YNi3Ag2 [P6/mmm]
functional: PBEsol+DMFT
Sommerfeld constant: 17.196 mJ/(mol K²)

intermetallic Co₄Ni [Immm], (0 0 1) surface, film 6.1 angstroms in thickness
functional: PBEsol+DMFT
Sommerfeld constant: 107.40 mJ/(mol K²)

intermetallic Ta₂W₂Ti [P-1]
functional: PBEsol+DMFT
Sommerfeld constant: 13.175 mJ/(mol K²)

intermetallic Ir₄NiCu [P3m1], using the Co₄NiCu cell parameters
functional: PBEsol+DMFT
Sommerfeld constant: 11.664 mJ/(mol K²)

scandium cobalt sulfide Sc₇Co₂S₂ [Imm2]
functional: PBEsol+DMFT
Sommerfeld constant: 19.15 mJ/(mol K²)

CaRh3Ge2 [P6/mmm], -3% uniaxial strain along [0001]
functional: PBEsol+DMFT
Sommerfeld constant: 5.820 mJ/(mol K²)

Ir3NiCu2 [P4mm]
functional: PBEsol+DMFT
Sommerfeld constant: 16.194 mJ/(mol K²)

intermetallic CoV [Pm-3m], (1 1 0) surface, film 6.1 angstroms in thickness
functional: PBEsol+DMFT
Sommerfeld constant: 24.80 mJ/(mol K²)

cobalt zinc carbide Co₆Zn₂C [P4/mmm]
functional: PBEsol+DMFT
Sommerfeld constant: 84.024 mJ/(mol K²)

niobium nitride Nb₃N [R-3c]
functional: PBEsol+DMFT
Sommerfeld constant: 7.592 mJ/(mol K²)

Cr2MoVN4 [P-6m2], (11-20) surface, 5.5 Å film
functional: PBEsol+DMFT
Sommerfeld constant: 17.320 mJ/(mol K²)

niobium selenide NbSe [P-6m2]
functional: PBEsol+DMFT
Sommerfeld constant: 4.268 mJ/(mol K²)

intermetallic ZrNbW [Imma]
functional: PBEsol+DMFT
Sommerfeld constant: 7.629 mJ/(mol K²)

intermetallic SrLaCo [Cmcm], (1 0 0) surface, film 7.8 angstroms in thickness
functional: PBEsol+DMFT
Sommerfeld constant: 14.142 mJ/(mol K²)

SnTiSe₂Te₂ [P2/m], sheet, 1L nanosheet
functional: PBEsol+DMFT
Sommerfeld constant: 3.552 mJ/(mol K²)

L12 Co₃V
functional: PBEsol+DMFT
Sommerfeld constant: 11.612 mJ/(mol K²)